compound; space group; theory; result
rhombohedral Ca₂BiBr; R3̄m, no. 166; PBEsol; calculated band gap 0.51 eV
tetragonal CaFeSi₄O₁₀; P4/ncc, no. 130; r2SCAN+U shifted to the HSE06 gap; "refractive index at 589 nm (across c) 1.63; refractive index at 589 nm (along c) 1.64"